* Al3Mo2 (No. 43): PET-OMAD-S (machine-learned potential) lowest optical-branch frequency at the BZ center (negative for an imaginary mode) 73.92 1/cm
* TiZn (P4/nmm): PET-MAD-S 1.6 (machine-learned potential) lowest optical-branch frequency at the BZ center (negative for an imaginary mode) 132.6 1/cm
* ordered Hg0.5Zn0.5S0.5Se0.5 (No. 160), biaxially strained by -1.5% in the (0001) plane, cell otherwise fixed: optPBE-vdW lowest optical-branch frequency at the BZ center (negative for an imaginary mode) 14.09 1/cm
* PtAg3 (Pm-3m): hybrid DFT (HSE06) lowest optical-branch frequency at the BZ center (negative for an imaginary mode) 111.0 1/cm
* In2Ga2SSe3 (Pm): rVV10 lowest optical-branch frequency at the BZ center (negative for an imaginary mode) 45.44 1/cm
* Ga6Ca4O13 (No. 217): HSE12s lowest optical-branch frequency at the BZ center (negative for an imaginary mode) 65.39 1/cm
* orthorhombic CuGeO3 (No. 51), +1% (001) biaxial strain: MACE-MPA-0+D3(BJ) (machine-learned potential) (remark: not the ground state) lowest optical-branch frequency at the BZ center (negative for an imaginary mode) 52.72 1/cm
* 1T-HfSe2 (No. 164), uniaxial [1-100] strain of +1.6%: rVV10 lowest optical-branch frequency at the BZ center (negative for an imaginary mode) 81.28 1/cm
* VK2Br3F (No. 71), cell parameters taken from K2VCl3F: DFT (PBEsol) lowest optical-branch frequency at the BZ center (negative for an imaginary mode) -43.77 1/cm
* CuRuHfSi2 (No. 119), biaxially strained by +2.25% in the (001) plane, cell otherwise fixed: DFT (PBEsol) lowest optical-branch frequency at the BZ center (negative for an imaginary mode) 104.1 1/cm
* Ti4MoIr3 (P4/mmm): SevenNet-l3i5 (machine-learned potential) lowest optical-branch frequency at the BZ center (negative for an imaginary mode) 58.98 1/cm
* B1 ZrC, +2% strain along the [111] axis, no transverse cell relaxation: HSEsol lowest optical-branch frequency at the BZ center (negative for an imaginary mode) 396.3 1/cm
* ZnPdLaGe2 (No. 119): PET-OMAD-S (machine-learned potential) lowest optical-branch frequency at the BZ center (negative for an imaginary mode) -26.19 1/cm
* Ag3AuLa2 (No. 25), at a pressure of 1 GPa: DFT (PBEsol) lowest optical-branch frequency at the BZ center (negative for an imaginary mode) 55.17 1/cm
* ordered Cd0.6Zn0.4Se0.4Te0.6 (No. 160), -0.75% (0001) biaxial strain: PET-OMat-S (machine-learned potential) lowest optical-branch frequency at the BZ center (negative for an imaginary mode) 24.37 1/cm
* HfHgLaP3 (No. 11), cell parameters taken from LaHgHfAs3: MACE-MPA-0 (machine-learned potential) lowest optical-branch frequency at the BZ center (negative for an imaginary mode) 20.74 1/cm
* GaCuPt2 (No. 47): hybrid DFT (HSE06) lowest optical-branch frequency at the BZ center (negative for an imaginary mode) 79.36 1/cm
* TlNa2PSe4 (No. 121), at a pressure of 2 GPa: DFT (r2SCAN) lowest optical-branch frequency at the BZ center (negative for an imaginary mode) 19.50 1/cm, average ε∞ 5.678, isotropically averaged refractive index n(λ → ∞) 2.383, linear birefringence (e-ray index minus o-ray index) 0.157
* ZnTl2 (I4/mcm), on the lattice of ZnIn2: vdW-DF-cx lowest optical-branch frequency at the BZ center (negative for an imaginary mode) 41.36 1/cm
* ZnAg2 (No. 139), -1.2% (100) biaxial strain: DFT (PBEsol) lowest optical-branch frequency at the BZ center (negative for an imaginary mode) 94.80 1/cm
* PtCd2O4 (No. 55), cell parameters taken from Ca2PtO4: hybrid DFT (HSE06) lowest optical-branch frequency at the BZ center (negative for an imaginary mode) 65.63 1/cm
* Pt2InTe3 (No. 164): DFT (PBEsol) lowest optical-branch frequency at the BZ center (negative for an imaginary mode) 59.34 1/cm, phonon-limited basal-plane resistivity at 300 K 16.03 micro-ohm cm, phonon contribution to the c-axis resistivity at 300 K 21.92 micro-ohm cm, λ 0.505, mean free path of electrons at 300 K 7.916 nm
* WSnBaO6 (No. 149): DFT (r2SCAN) lowest optical-branch frequency at the BZ center (negative for an imaginary mode) 80.56 1/cm, average ε∞ 3.779, isotropically averaged refractive index n(λ → ∞) 1.944, linear birefringence (e-ray index minus o-ray index) -0.243
* BiSnCu (No. 186): DFT (r2SCAN) lowest optical-branch frequency at the BZ center (negative for an imaginary mode) 28.40 1/cm
* AgZn2ScSe4 (Pm): DFT (PBEsol) lowest optical-branch frequency at the BZ center (negative for an imaginary mode) 15.70 1/cm
* KSr2NSe (P4/mmm): PET-OMAD-S (machine-learned potential) lowest optical-branch frequency at the BZ center (negative for an imaginary mode) -60.44 1/cm
* SnPdY (No. 189): SevenNet-l3i5 (machine-learned potential) lowest optical-branch frequency at the BZ center (negative for an imaginary mode) 64.64 1/cm
* beta′-ZnCu, biaxially strained by +1.5% in the (111) plane, cell otherwise fixed: DFT (PBEsol) lowest optical-branch frequency at the BZ center (negative for an imaginary mode) 193.4 1/cm
* Sn8Cu2NiIn (No. 139): DFT (PBEsol) lowest optical-branch frequency at the BZ center (negative for an imaginary mode) 46.96 1/cm
* Ba5SrS2Se4 (C2/m): hybrid DFT (HSE06) lowest optical-branch frequency at the BZ center (negative for an imaginary mode) 60.06 1/cm
* GaAgSr2 (No. 225): DFT (PBEsol) lowest optical-branch frequency at the BZ center (negative for an imaginary mode) 59.56 1/cm, λ 0.444, mean free path of electrons at 300 K 4.764 nm
* MgY2Rh (P4/mmm): hybrid DFT (HSE06) lowest optical-branch frequency at the BZ center (negative for an imaginary mode) 83.91 1/cm